compound	symmetry	theory	remark	result
BaGeTeO6	No. 188	DFT (r2SCAN)	-	cell volume (18 atoms) 263.5 Å³
Cr5Te2Se6	No. 12	DFT (r2SCAN)	-	cell volume (26 atoms) 569.1 Å³; volume per atom 21.89 Å³
LaRhGa4Si2	No. 123	HISS	-	cell volume 144.3 Å³; number of atoms in the cell 8
RbNa2PuBr6	R3	r²SCAN+rVV10	-	cell volume (hexagonal axes) 1008 Å³; number of atoms in the cell 30
RuPd3Ni2	No. 10	DFT (PBEsol)	doubtful: it relaxed to a cell whose proportions differ from the given one's by over 8%	cell volume 78.29 Å³; number of atoms in the cell 6
LuSeO3F	P21/m	PET-OMat-S (machine-learned potential)	-	cell volume (Z = 2) 193.3 Å³
KNa3Pa2Se6	No. 12	r²SCAN+rVV10	-	cell volume 659.5 Å³; number of formula units Z 2
Mg4PtZnGe2	P-6m2	BEEF-vdW	-	cell volume 153.7 Å³; number of formula units Z 1
ScNbGa2Sb2	No. 6	DFT (PBEsol)	-	cell volume (Z = 1) 116.3 Å³
YScAl2N4	No. 69	DFT (PBEsol)	-	cell volume 683.7 Å³; number of atoms in the cell 64; volume per atom 10.68 Å³
LiPaO3	Cmcm	r²SCAN+rVV10	-	cell volume 227.0 Å³; number of formula units Z 4; volume per atom 11.35 Å³
Rb3FeCl5	No. 97	r²SCAN+U+rVV10	-	cell volume (Z = 4) 1065 Å³; volume per atom 29.58 Å³